Simulation summary

Task: estimate the r2SCAN+rVV10 result for CaMo2N3 in R3m.
Answer: magnetic moment per formula unit 0.00 μB

Task: estimate the r2SCAN+rVV10 result for orthorhombic LiMg2InTe4 in Pmn21, no. 31.
Answer: magnetic moment per formula unit 0.00 μB

Task: estimate the r2SCAN+rVV10 result for monoclinic CsTiTe2 in C2/c, no. 15.
Answer: magnetic moment per formula unit 1.0 μB

Q: What does DFT-PBEsol give for trigonal BaSrFe4O8 in P-31m, no. 162 (remark: not the ground state)?
A: The magnetic moment per formula unit is 19.72 μB.

Task: estimate the DFT (r2SCAN) result for MgZrRhGa in F-43m.
Answer: magnetic moment per formula unit 0.00 μB

Q: What does DFT (r2SCAN) give for Lu5TiPt6 in Amm2?
A: The magnetic moment per formula unit is 0.00 μB.

Q: What does PBE+U give for tetragonal EuSrSe2 in P4/mmm, no. 123 (remark: another spin order may be lower)?
A: The magnetic moment per formula unit is 7.0 μB.

Task: estimate the r2SCAN+rVV10 result for La4Cu5Sb8 in P4mm.
Answer: magnetic moment per formula unit 0.00 μB

Task: estimate the DFT-PBEsol result for ilmenite-type MnNiO3 in R-3.
Answer: magnetic moment per formula unit 1.0 μB

Task: estimate the hybrid DFT (HSE06) result for tetragonal Li3InMn4Sn4 in I4mm, no. 107 (remark: another spin order may be lower).
Answer: magnetic moment per formula unit 16.93 μB

Task: estimate the optB88-vdW result for orthorhombic MgNiO2 in Pmmm, no. 47.
Answer: magnetic moment per formula unit 0.00 μB

Task: estimate the r2SCAN+rVV10 result for tetragonal RbKEu2As2 in P4mm, no. 99.
Answer: magnetic moment per formula unit 14.00 μB

Task: estimate the N12-SX result for cubic Ba2UCoS6 in Fm-3m, no. 225 (remark: another spin order may be lower).
Answer: magnetic moment per formula unit 1.0 μB

Task: estimate the hybrid DFT (HSE06) result for wolframite-type gallium tantalate.
Answer: magnetic moment per formula unit 0.00 μB

Q: What does DFT-PBE give for WNiAu in P63/mmc?
A: The magnetic moment per formula unit is 0.00 μB.

Task: estimate the DFT-PBEsol result for tetragonal La2MnZnAs2S2 in P-4m2, no. 115.
Answer: magnetic moment per formula unit 0.00 μB

Q: What does DFT-PBE give for EuTiO3 in I4/mcm?
A: The magnetic moment per formula unit is 0.00 μB.

Task: estimate the DFT (r2SCAN) result for orthorhombic CeScS3 in Pnma, no. 62.
Answer: magnetic moment per formula unit 0.00 μB

Q: What does r2SCAN+rVV10 give for hexagonal BaMn(CO3)F2 in P63/m, no. 176?
A: The magnetic moment per formula unit is 0.00 μB.

Task: estimate the PBE0 result for MnPtO4 in P-1.
Answer: magnetic moment per formula unit 0.00 μB

Q: What does DFT-PBE give for orthorhombic RbGd3S5 in Cmcm, no. 63?
A: The magnetic moment per formula unit is 0.00 μB.

Q: What does r2SCAN+U+rVV10 give for Fe3O3(OH)3·H2O in P1?
A: The magnetic moment per formula unit is 0.00 μB.

Task: estimate the DFT (r2SCAN) result for orthorhombic indium titanate in Pnma, no. 62.
Answer: magnetic moment per formula unit 0.00 μB

Task: estimate the DFT (r2SCAN) result for tetragonal SrPr4Sn15 in P4/mmm, no. 123 (remark: 4f moments left out).
Answer: magnetic moment per formula unit 0.00 μB

Q: What does r2SCAN+U give for tetragonal FeNF3 in I41md, no. 109?
A: The magnetic moment per formula unit is 0.00 μB.

Task: estimate the r2SCANh result for monoclinic TlCr5Se8 in C2/m, no. 12.
Answer: magnetic moment per formula unit 15.00 μB

Task: estimate the DFT (r2SCAN) result for orthorhombic PbTa2S4 in Pmc21, no. 26.
Answer: magnetic moment per formula unit 0.00 μB

Task: estimate the r2SCAN+U+rVV10 result for Rb3Mo2NBr6 in I4/mmm (remark: the magnetic order is undecided).
Answer: magnetic moment per formula unit 6.0 μB

Q: What does DFT (r2SCAN) give for elpasolite K2NaScF6 in Fm-3m?
A: The magnetic moment per formula unit is 0.00 μB.

Q: What does DFT (r2SCAN) give for tetragonal Th2ScSi2 in P4/mbm, no. 127 (remark: the magnetic order is undecided)?
A: The magnetic moment per formula unit is 0.36 μB.

Q: What does hybrid DFT (HSE06) give for rhombohedral PbMoF6 in R-3m, no. 166 (remark: another spin order may be lower)?
A: The magnetic moment per formula unit is 2.0 μB.

Task: estimate the DFT (r2SCAN) result for triclinic calcium hexafluorozirconate in P-1, no. 2.
Answer: magnetic moment per formula unit 0.00 μB